## iron cobalt gallium germanide (Fe4Co8Ga3Ge) [R-3m]
r2SCAN results
unit cell volume (hexagonal axes, 48 atoms): 548.6 Å³
volume per atom: 11.43 Å³

## Mg2MnH7 [Fmm2]
PBE results
unit cell volume (40 atoms): 295.6 Å³
volume per atom: 7.390 Å³

## intermetallic Fe2Ni9Sn [P4/mmm]
MACE-MPA-0 (machine-learned potential) results
unit cell volume (12 atoms): 140.7 Å³

## intermetallic Sc4Pd2CuZn [R-3m]
r2SCAN results
unit cell volume (hexagonal axes): 427.4 Å³
number of formula units Z: 3

## intermetallic TaNb2V3Mn6 [Cmmm]
PBEsol results
remark: doubtful: it relaxed to a cell whose proportions differ from the given one's by over 8%
unit cell volume: 304.3 Å³
number of formula units Z: 2

## PbFeO(BO3) [Pnma]
PBE+D3 results
remark: D3 may have made this false
unit cell volume: 346.4 Å³
number of atoms in the cell: 28

## YSnSbO6 [P-31m]
PBEsol results
unit cell volume: 238.3 Å³
number of atoms in the cell: 18

## tellurium-I
PBEsol results
unit cell volume: 96.08 Å³
number of atoms in the cell: 3
volume per atom: 32.03 Å³

## SrMg3SnN4 [Cm]
r2SCAN results
unit cell volume (Z = 2): 254.2 Å³
volume per atom: 14.12 Å³

## neodymium indium telluride (Nd2InTe) [Cmcm]
r2SCAN results
unit cell volume: 504.3 Å³
number of formula units Z: 4
volume per atom: 31.52 Å³

## Ga4Se3S [P3m1]
r²SCAN+rVV10 results
unit cell volume: 189.9 Å³
number of atoms in the cell: 8

## intermetallic Fe2PtMnNi4 [P4/mmm]
PBEsol results
unit cell volume (8 atoms): 91.86 Å³

## intermetallic Au2ZnAl [Fm-3m]
r2SCAN results
unit cell volume (Z = 4): 252.8 Å³

## tin lead silicide (Sn3Pb3Si2) [P3m1]
r2SCAN results
unit cell volume: 266.2 Å³
number of atoms in the cell: 8
volume per atom: 33.28 Å³

## Al4Se3S [P3m1]
PET-OMAD-S+D3(BJ) (machine-learned potential) results
unit cell volume (8 atoms): 180.9 Å³

## carbon dioxide [P4_2/mnm]
r²SCAN+rVV10+SOC results
unit cell volume (6 atoms): 80.86 Å³

## LiMgSb [F-43m]
HSE06+D3 results
unit cell volume: 271.6 Å³
number of formula units Z: 4

## intermetallic MnAg8Cu2 [C2/m]
PBEsol results
unit cell volume: 341.9 Å³
number of atoms in the cell: 22

## intermetallic CoNi2Al4 [R-3m]
PBEsol results
unit cell volume (hexagonal axes): 268.7 Å³
number of atoms in the cell: 21

## intermetallic AgCo7 [P-6m2]
r2SCAN results
unit cell volume: 92.03 Å³
number of atoms in the cell: 8

## intermetallic NiAuAg6In4 [Cm]
PET-OMat-S (machine-learned potential) results
unit cell volume (24 atoms): 450.5 Å³

## InSnAsO6 [P312]
r²SCAN+rVV10 results
unit cell volume (Z = 1): 101.6 Å³

## Au2CrO6 [Ccce]
r²SCAN+U results
unit cell volume (36 atoms): 499.7 Å³

## sodium tantalum gallium carbide (NaTa6Ga2C5) [P3m1]
r2SCAN results
unit cell volume (14 atoms): 189.8 Å³

## calcium titanium oxide (CaTi2O5) [Pbam]
r2SCAN results
unit cell volume (32 atoms): 377.6 Å³
volume per atom: 11.80 Å³

## cesium copper fluoride (CsCuF6) [R-3m]
r2SCAN results
unit cell volume (hexagonal axes): 411.8 Å³
number of atoms in the cell: 24

## Hf2RhCu3Al2 [P3m1]
PBEsol results
unit cell volume (Z = 1): 121.5 Å³

## Bi2OS2 [P4/nmm]
LDA results
unit cell volume: 211.3 Å³
number of formula units Z: 2

## AlB2-type niobium diboride
HSE06+D3 results
unit cell volume (Z = 1): 26.43 Å³

## cubic K2SiF6 [Fm-3m]
r2SCAN results
unit cell volume: 518.9 Å³
number of atoms in the cell: 36

## scandium vanadium silicide (ScVSi2) [Pmc2_1]
PBEsol results
unit cell volume: 120.2 Å³
number of formula units Z: 2

## barium tin sulfide (BaSnS2) [P2_1/c]
r2SCAN results
unit cell volume (16 atoms): 463.8 Å³
volume per atom: 28.99 Å³